We ran DFT-LDA on cubic intermetallic Pd2AlIn3 (Pn-3m, No. 224) and found that its formation enthalpy is -0.45 eV per atom.

When CsCl-type LaAg is calculated with r²SCAN, the formation enthalpy is -0.26 eV per atom.